AuBiAgSe3 (space group #11) by r2SCAN+rVV10 => unit-cell volume (Z = 2) 292.2 Å³
Bi2SeS2 (space group #160) by r2SCAN+D4 => unit-cell volume (hexagonal axes, Z = 3) 413.2 Å³, volume per atom 27.55 Å³
IrB (space group #109) by PBEsol => unit-cell volume (8 atoms) 83.84 Å³
GeSiP2 (space group P3m1) by rVV10 => unit-cell volume 94.83 Å³, number of formula units Z 1, volume per atom 23.71 Å³
PdV6Si (space group #200) by PBEsol => unit-cell volume 104.0 Å³, number of atoms in the cell 8
SnHg2GeAs4 (space group #82) by r2SCAN => unit-cell volume 431.1 Å³, number of formula units Z 2
IrEuGe3 (space group #107) by B3LYP => unit-cell volume (Z = 2) 209.4 Å³
Al5Ir3Os (space group #107) by r2SCAN => unit-cell volume 244.4 Å³, number of atoms in the cell 18